First-principles data

At the BLYP level, orthorhombic HgFe<sub>5</sub> in Cmmm (remark: another spin order may be lower) shows a magnetic moment per formula unit of 12.11 μB.
According to r2SCAN+rVV10, monoclinic VRhS<sub>4</sub> in P2<sub>1</sub>/c has a magnetic moment per formula unit of 0.00 μB.
At the DFT (r2SCAN) level, AuTaO4 in P21/m shows a magnetic moment per formula unit of 0.00 μB.
According to hybrid DFT (HSE06), orthorhombic MoCrO<sub>4</sub> in Cmmm has a magnetic moment per formula unit of 0.00 μB.
According to DFT (r2SCAN), tetragonal NbTiY in I4/mmm has a magnetic moment per formula unit of 0.00 μB.
At the DFT (r2SCAN) level, tetragonal AgRhMg<sub>2</sub> in P4/mmm shows a magnetic moment per formula unit of 0.00 μB.
At the DFT (r2SCAN) level, Zr21S8 in I4/m shows a magnetic moment per formula unit of 0.00 μB.
According to r2SCANh, green phase CuY<sub>2</sub>BaO<sub>5</sub> (remark: in its own antiferromagnetic order) has a magnetic moment per formula unit of 0.00 μB.
According to hybrid DFT (HSE06), MgSnP2 in I-42d has a magnetic moment per formula unit of 0.00 μB.
At the DFT (r2SCAN) level, monoclinic Ca<sub>2</sub>SiO<sub>4</sub> in C2/m shows a magnetic moment per formula unit of 0.00 μB.
At the DFT (r2SCAN) level, orthorhombic MgYLuS<sub>4</sub> in Imma shows a magnetic moment per formula unit of 0.00 μB.
At the DFT (r2SCAN) level, MgZrSe2 in P63/mmc shows a magnetic moment per formula unit of 0.00 μB.
At the DFT (r2SCAN) level, orthorhombic Bi<sub>4</sub>O<sub>4</sub>S<sub>3</sub> in Amm2 shows a magnetic moment per formula unit of 0.00 μB.
According to DFT (PBEsol), tetragonal Co<sub>2</sub>RhHf<sub>3</sub> in P4/mmm has a magnetic moment per formula unit of 0.61 μB.
At the DFT (r2SCAN) level, rhombohedral Nb<sub>2</sub>TiSc<sub>7</sub>N<sub>10</sub> in R-3m shows a magnetic moment per formula unit of 0.00 μB.
At the DFT (r2SCAN) level, orthorhombic NiLa<sub>4</sub>Sb<sub>4</sub> in Immm shows a magnetic moment per formula unit of 0.00 μB.
According to DFT (r2SCAN), monoclinic CrMoP<sub>2</sub>O<sub>8</sub> in C2/m has a magnetic moment per formula unit of 0.00 μB.
At the rev-vdW-DF2 level, half-Heusler LiMgSb in F-43m shows a magnetic moment per formula unit of 0.00 μB.
According to DFT (r2SCAN), monoclinic Zn<sub>28</sub>Ir<sub>28</sub>B in C2/m has a magnetic moment per formula unit of 0.00 μB.
According to DFT (r2SCAN), orthorhombic Al<sub>2</sub>ZnSiN<sub>4</sub> in Pmn2<sub>1</sub> has a magnetic moment per formula unit of 0.00 μB.
According to r2SCAN+rVV10, trigonal AgSbTeSe in P3m1 has a magnetic moment per formula unit of 0.00 μB.
At the DFT (r2SCAN) level, orthorhombic NiMn<sub>2</sub>NbP<sub>2</sub> in Pmc2<sub>1</sub> shows a magnetic moment per formula unit of 3.36 μB.
At the DFT (r2SCAN) level, tetragonal In<sub>3</sub>ZrSc<sub>12</sub> in P4/mmm shows a magnetic moment per formula unit of 4.89 μB.
According to DFT (r2SCAN), tetragonal RuCeAsN in P4/nmm has a magnetic moment per formula unit of 0.00 μB.